DFT results

SrGdCrO<sub>4</sub> (I4mm, tetragonal)
functional: r2SCAN+U
conduction-band effective mass: 1.80 m_e

AsSe<sub>6</sub>IF<sub>6</sub> (P2/c, monoclinic)
functional: r2SCAN+rVV10
conduction-band effective mass: 1.20 m_e

Fr<sub>2</sub>RbInI<sub>6</sub> (Fm-3m, cubic)
functional: r2SCAN+rVV10
conduction-band effective mass: 0.40 m_e

orthorhombic SiP2 (Pnma), sheet, 3 layers
functional: r2SCAN+rVV10
remark: doubtful
conduction-band effective mass: 0.25 m_e

Ta<sub>2</sub>Ru<sub>3</sub>Si<sub>2</sub> (R3m, rhombohedral)
functional: r²SCAN
conduction-band effective mass: 0.31 m_e

LiScCoSb (F-43m, cubic)
functional: r²SCAN
conduction-band effective mass: 0.95 m_e

Er<sub>2</sub>TeSe<sub>2</sub> (Immm, orthorhombic)
functional: r2SCAN+rVV10
conduction-band effective mass: 0.37 m_e

Ni<sub>5</sub>O<sub>4</sub>(AsO<sub>4</sub>)<sub>2</sub> (C2, monoclinic)
functional: r2SCAN+U
conduction-band effective mass: 3.70 m_e

C<sub>5</sub>H<sub>4</sub>CuN<sub>3</sub>O (Pnma, orthorhombic)
functional: r2SCAN+rVV10
conduction-band effective mass: 5.70 m_e

Cs<sub>2</sub>CoSeSF (Cm, monoclinic), -1% uniaxial strain parallel to [11-20]
functional: GGA-PBEsol
remark: doubtful: it relaxed to a cell whose proportions differ from the given one's by over 8%
conduction-band effective mass: 0.80 m_e

Cu<sub>2</sub>ZnSnS<sub>4</sub> (Pmn2<sub>1</sub>, orthorhombic)
functional: r²SCAN
conduction-band effective mass: 0.15 m_e

ReAlGe (P4/nmm, tetragonal)
functional: LAK
conduction-band effective mass: 0.41 m_e

MgMnSe2 (P-4m2)
functional: HSE06
conduction-band effective mass: 0.17 m_e

Li4CrMoO6 (C2)
functional: r2SCAN+U
conduction-band effective mass: 6.80 m_e

C14H15NO7 (P21)
functional: r2SCAN+rVV10
conduction-band effective mass: 4.40 m_e

BaGa2O4 (P6322)
functional: LDA
conduction-band effective mass: 0.36 m_e